Simulation summary

r²SCAN gives ThGeTe in P4/nmm a conventional cell volume of 165.7 Å³ and a number of atoms in the cell of 6.
r2SCAN+rVV10 gives InGeBr3 in R3c a volume of the unit cell (hexagonal axes) of 996.3 Å³ and a number of formula units Z of 6.
SevenNet-0 (machine-learned potential) predicts that Sr2ZnAl7 in P-4m2 has a unit cell volume (10 atoms) of 222.2 Å³.
r²SCAN gives FeCo2Ge6 in P-3m1 a unit-cell volume of 136.3 Å³ and a number of formula units Z of 1.
r²SCAN gives As2S5 in Fdd2 a cell volume V of 1693 Å³, a number of atoms in the cell of 56 and a volume per atom of 30.23 Å³.
r²SCAN predicts that LiV6O15 in Cm has a unit cell volume of 530.2 Å³ and a number of atoms in the cell of 44.
SevenNet-l3i5 (machine-learned potential) gives Cd5ZnO6 in P-4m2 a volume of the unit cell (Z = 1) of 238.6 Å³.
r²SCAN predicts that ThTiO4 in I41/amd has a conventional cell volume of 357.8 Å³, a number of formula units Z of 4 and a volume per atom of 14.91 Å³.